When ErScO2 [R-3m] is calculated with DFT-PBEsol, the unit cell volume (hexagonal axes, Z = 3) is 194.6 Å³.
When monoclinic C7H6Cl4N2O2 [Cc] is calculated with HSE06+D3, the unit cell volume (84 atoms) is 1123 Å³.
When orthorhombic intermetallic EuRh2Ga8 [Pbam] is calculated with DFT-r2SCAN, the unit cell volume is 755.9 Å³, the number of formula units Z is 4 and the volume per atom is 17.18 Å³.
We ran r2SCAN+U on orthorhombic FeMoO4 (iron molybdenum oxide) [Pnc2] and found that its unit cell volume is 128.9 Å³ and its number of atoms in the cell is 12.